At the r²SCAN level, Sc4MnPt5 (P4/mmm) shows a unit cell volume (Z = 1) of 171.8 Å³ and a volume per atom of 17.18 Å³. At the revPBE+D3 level, α-Na2B4O7 shows a unit cell volume (Z = 4) of 591.8 Å³. At the GGA-PBEsol level, Rb4ClBr3 (Pm-3m) shows a volume of the conventional unit cell of 311.3 Å³ and a number of atoms in the cell of 8. According to HSE03, Na2BaPtO4 (I-4m2) has a volume of the conventional unit cell of 245.4 Å³ and a number of atoms in the cell of 16. According to r²SCAN, Ir3CuZn4 (Fmmm) has a cell volume V (32 atoms) of 428.6 Å³. At the r²SCAN level, Rb7Th2Se9 (P2/m) shows a volume of the unit cell (Z = 2) of 1335 Å³. At the r²SCAN level, Ru2Co4NiPtAl8 (I4/mmm) shows a cell volume of 393.6 Å³ and a number of atoms in the cell of 32. At the GGA-PBEsol level, Hf3TiIr6 (Amm2) shows a cell volume V of 323.1 Å³ and a number of formula units Z of 2.